Calculated properties

Ta3V3C (space group Fd-3m); r²SCAN (remark: metallic, and in good metals electrons carry most of the heat); bulk over shear modulus: 2.29; longitudinal sound speed: 5.55 km/s; transverse sound speed: 2.92 km/s; mean sound speed: 3.26 km/s; Debye temperature: 401 K; minimum lattice thermal conductivity: 1.1 W/(m K)